First-principles data

We ran DFT (r2SCAN) on Co5Mg2B4 (space group Fmmm) and found that its per-atom electron population of the occupied Co(3d) states is 7.9, its Co 3d-band center vs. E_F (occupied states) is -2.32 eV, its per-atom electron population of the occupied B(2p) states is 2.8 and its B 2p-band center vs. E_F (occupied states) is -4.13 eV.

When AlAu2Ag5 (space group Pbam) is calculated with DFT (r2SCAN), the per-atom electron population of the occupied Ag(4d) states is 9.9, the Ag 4d-band center vs. E_F (occupied states) is -4.88 eV, the per-atom electron population of the occupied Au(5d) states is 9.7, the Au 5d-band center vs. E_F (occupied states) is -4.82 eV, the per-atom electron population of the occupied Al(3p) states is 2.6 and the Al 3p-band center vs. E_F (occupied states) is -3.95 eV.

We ran r2SCAN+U on CsRbMnF5 (space group Pmmm) and found that its per-atom electron population of the occupied Cs(5p) states is 6.0, its centre of gravity of the occupied Cs 5p states with respect to the top of the valence band is -6.67 eV, its per-atom electron population of the occupied Rb(4p) states is 6.0, its centre of gravity of the occupied Rb 4p states with respect to the top of the valence band is -9.05 eV, its per-atom electron population of the occupied Mn(3d) states is 4.8 and its centre of gravity of the occupied Mn 3d states with respect to the top of the valence band is -3.45 eV.

When La2ScPd4Ga3 (space group P-4m2) is calculated with DFT (r2SCAN), the per-atom electron population of the occupied La(5d) states is 2.0, the La 5d-band center vs. E_F (occupied states) is -2.25 eV, the per-atom electron population of the occupied La(4f) states is 0.2, the La 4f-band center vs. E_F (occupied states) is -1.89 eV, the per-atom electron population of the occupied Sc(3d) states is 1.7 and the Sc 3d-band center vs. E_F (occupied states) is -2.03 eV.